Computed values

Ga5NPAs3 in Cm; PBEsol; compression modulus 83 GPa